Computed values

- Pb<sub>2</sub>SrGeTe<sub>4</sub> (P2/m): r2SCAN+rVV10 DOS effective mass m<sub>d</sub>* of the conduction band 0.29 mₑ, N<sub>C</sub> (300 K) 4e+18 cm⁻³, energy difference between the first and second conduction bands 0.00 eV, m<sub>h</sub>* 0.40 mₑ, effective hole mass for density of states calculations 0.35 mₑ, effective valence band density of states (300 K) 5.1e+18 cm⁻³
- Fe<sub>3</sub>LaCa<sub>2</sub>O<sub>8</sub> (Pmc2<sub>1</sub>): r2SCAN+U shifted to the HSE06 gap n<sub>a</sub>(589 nm) 2.19, real part of the refractive index for E ∥ b at 589 nm 2.18, index of refraction along c at a wavelength of 589 nm 2.17
- C<sub>6</sub>H<sub>3</sub>N<sub>3</sub>O<sub>9</sub> (P2<sub>1</sub>): r2SCAN+rVV10 shifted to the HSE06 gap photon energy at which the direct absorption coefficient reaches 1 μm⁻¹ 3.41 eV, calculated absorption edge offset above E<sub>g</sub> 0.09 eV, photon energy at which the direct absorption coefficient reaches 10 μm⁻¹ 3.62 eV, α<sub>dir</sub>(589 nm) 0.00 per μm, photovoltaic efficiency limit of a 0.5 μm film from direct optical transitions 1.6 %
- SnBeAg<sub>2</sub>S<sub>4</sub> (I-42m): r2SCAN (remark: signs depend on the cell's orientation) ionic Pockels coefficient r41 -2.39 pm/V, ionic Pockels coefficient r63 -1.28 pm/V
- C13H9CoNO5 (Imma, No. 74): r2SCAN+rVV10 Co NQCC (absolute value) 102 MHz, highest ν<sub>NQR</sub>(Co) 21.5 MHz
- CuTiGeSi (P4/nmm): r2SCAN formation enthalpy -0.38 eV per atom
- Ga<sub>2</sub>AlMn<sub>6</sub>Si<sub>3</sub> (Immm): MACE-MPA-0 (machine-learned potential) formation enthalpy -0.23 eV per atom
- HfZrTi2Te8 (C2/m, #12): r2SCAN+D3(BJ) mixing enthalpy with respect to P2/m ZrTiTe<sub>4</sub> and P2/m HfTiTe<sub>4</sub> 0.122 meV per atom
- KTeO<sub>2</sub>Br (P2<sub>1</sub>/m): r2SCAN hole effective mass along the b axis 0.83 mₑ, effective mass of holes in the c direction 7.5 mₑ
- AuPd<sub>4</sub>Mn (Cmmm): r2SCAN formation enthalpy -0.28 eV per atom
- Pd<sub>3</sub>Rb<sub>2</sub>Se<sub>4</sub> (Fmmm): SevenNet-l3i5 (machine-learned potential) K<sub>0</sub> 15 GPa
- Co<sub>8</sub>NbHf<sub>3</sub> (R3m): r2SCAN magnetization M 0.77 μB/atom
- GeSb2Te4 (R3m), holes: HSE06 + spin-orbit coupling highest power factor normalised by the relaxation time at 900 K with a Seebeck coefficient of magnitude no less than 100 microvolts per K 11 ×10¹⁰ W/(m K² s)
- InTi<sub>2</sub>N(11-20) surface (R-3m), thickness t = 7.7 Å: HSE06 density of electronic states g(E) within roughly 0.2 eV on either side of the Fermi level 0.473 states/eV per atom
- P63/mmc Nd(0001) on Fm-3m CaO(100): r2SCAN+rVV10 smallest cross-interface atomic separation 2.53 angstrom, dipole potential step across the interface 2.46 eV
- Ta3Cr (P4/mmm): r2SCAN average Bader volume of Ta 17.4 Å^3, average Bader volume of Cr 13.6 Å^3